Calculated properties

| formula | symmetry | method | average linear CTE at 300 K [ppm/°C] | average Grüneisen parameter at 300 K | isobaric heat capacity at 300 K [J/(mol K)] | entropy (298.15 K) [J/(mol K)] |
|---|---|---|---|---|---|---|
| Ga2SbP | P-4m2 | DFT (PBEsol) | 6.161 | 0.756 | 92.36 | 131.04 |